DFT results

Calculations on calcium tin oxide (#167) with DFT (r2SCAN) yield a me* in the ab plane of 0.44 m₀ and an electron effective mass along the c axis of 0.35 m₀.
With rSCAN, we obtain for Cd4Ag (#87) (remark: doubtful: it includes the strain energy of another functional's geometry) a ΔHf of 0.0 eV per atom.
Calculations on Ti6Fe5Ga (#71) with DFT (r2SCAN) yield a μ_0M_s of 0.15 T and a spin polarization at EF of -2 %.
Calculations on TbZnB5O10 (#14) with DFT (r2SCAN) (remark: 4f levels left out) yield an energy above the convex hull of 3 meV atom⁻¹ and a density ρ of 4.80 g/cm3.
With DFT (r2SCAN), we obtain for the (01-1) surface of LaCuW2O8 (P-1) a surface energy γ of 0.5 J m-2.
Calculations on Bi2Sb2Te3 (R-3m) with r²SCAN+rVV10 yield a mean atomic volume of 33 Å³ per atom.
With r²SCAN shifted to the HSE06 gap, we obtain for SrMg(CO3)2 (R-3) a refractive index at 589 nm (E ⊥ c) of 1.69 and an index of refraction along c at a wavelength of 589 nm of 1.52.
Calculations on the (110) surface plane of scheelite-type barium tungsten oxide (O-terminated, with O beneath, from the bulk band edges) with hybrid DFT (HSE06) yield a valence band maximum below the vacuum level of 8.3 eV.
Calculations on a neutral vacant molybdenum site (Va_Mo) (next to 3 Mo and 11 V) in V13Mo3 (#38) (32 atoms per supercell) with DFT (r2SCAN) yield a mean radial displacement of the defect's first coordination shell (positive outward) of -0.046 Å and a largest atomic shift in the host crystal of 0.141 Å.
With r²SCAN+U, we obtain for Nd2ScCrO6 (#14) a n(O 2p) per atom summed over filled states of 4.9 and a DOS-weighted average of E − E_VBM over occupied O 2p states of -2.91 eV.
Calculations on gahnite (zinc aluminate) (-1.5% axial strain in the [111] direction) with HSE06+BSE yield a n at 589 nm including e–h interaction of 1.830. As measured, unstrained ZnAl2O4 (gahnite, Fd-3m) has a refractive index of 1.8 (at 589 nm).
Calculations on MgFe2NiC (#123) with DFT (r2SCAN) yield an optical dielectric constant (real part, 633 nm) of -1.2 and an imaginary part of the dielectric constant at a wavelength of 633 nm of 15.